| Crystal | Space group | Theory | Result |
|---|---|---|---|
| C₁₀H₁₅N₅O₆PbS₂ | P-1 | r2SCAN+rVV10 | cell volume V (78 atoms) 787.0 Å³; volume per atom 10.09 Å³ |
| SnPbGe3Si | Cc | DFT (r2SCAN) | unit cell volume 647.2 Å³; number of atoms in the cell 24 |
| Chevrel phase CaMo₆S₈ | - | DFT (PBEsol) | unit cell volume (hexagonal axes) 801.0 Å³; number of formula units Z 3 |
| Bi15MoSb16Te48 | Cm | r2SCAN+rVV10 | cell volume V (Z = 2) 5398 Å³ |
| CdHgTe₄Zn₂ | Amm2 | DFT (r2SCAN) | unit cell volume 509.0 Å³; number of atoms in the cell 16 |
| La2Ru3Ge5 | Ibam | DFT (r2SCAN) | volume of the unit cell (Z = 4) 746.8 Å³ |
| PbSnSe2 | R-3m | DFT (PBE) | volume of the unit cell (hexagonal axes) 347.4 Å³; number of atoms in the cell 12 |
| Ag3Cl2Br | Immm | GFN1-xTB (tight binding) | unit cell volume 274.2 Å³; number of formula units Z 2; volume per atom 22.85 Å³ |
| manganese(III) arsenate (MnAsO₄) | Cmcm | MACE-MPA-0 (machine-learned potential) | volume of the unit cell (24 atoms) 302.2 Å³ |
| Ga2SeS | P63mc | PBEsol+D3 | unit-cell volume 179.1 Å³; number of atoms in the cell 8 |
| Cl₆InMgTl | P312 | PET-MAD-S 1.6 (machine-learned potential) | conventional cell volume (9 atoms) 266.2 Å³; volume per atom 29.58 Å³ |
| BaSr2TiO5 | Immm | DFT (r2SCAN) | cell volume (18 atoms) 272.5 Å³; volume per atom 15.14 Å³ |
| Fe₂MnP | I-4 | DFT (r2SCAN) | volume of the conventional unit cell 381.4 Å³; number of atoms in the cell 32 |
| AgZr₃ | Pm-3m | DFT (r2SCAN) | volume of the conventional unit cell 85.10 Å³; number of formula units Z 1 |
| alpha-gallium oxide | - | CHGNet 0.3.0+D3(BJ) (machine-learned potential) | conventional cell volume (hexagonal axes) 295.5 Å³; number of formula units Z 6 |
| GaIn₅Sb₆ | C222 | PET-MAD-S 1.6 (machine-learned potential) | unit cell volume (24 atoms) 814.0 Å³ |
| N₃PSi₄ | C2/m | DFT (PBEsol) | volume of the unit cell 453.0 Å³; number of atoms in the cell 32 |
| alpha-cesium lead chloride | - | DFT (PBEsol) | unit cell volume 176.0 Å³; number of formula units Z 1; volume per atom 35.20 Å³ |
| PtS₄Se₂Te₂Ti₃ | P1 | PET-OMat-S+D3(BJ) (machine-learned potential) | unit cell volume 245.6 Å³; number of formula units Z 1; volume per atom 20.46 Å³ |
| Si₃Sn | P-4m2 | DFT (PBEsol) | conventional cell volume 92.90 Å³; number of atoms in the cell 4; volume per atom 23.23 Å³ |
| Pd₃S₂ | R32 | DFT (r2SCAN) | volume of the unit cell (hexagonal axes) 257.6 Å³; number of atoms in the cell 15 |
| F₂O₆P₂Te | P-3 | SevenNet-l3i5+D3(BJ) (machine-learned potential) | unit-cell volume (11 atoms) 158.1 Å³ |
| NiAs-type beryllium telluride | P6₃/mmc | AM05 | unit cell volume 74.78 Å³; number of formula units Z 2 |
| ilmenite-type lithium niobate | R-3 | DFT (PBE) | volume of the unit cell (hexagonal axes, Z = 6) 344.3 Å³ |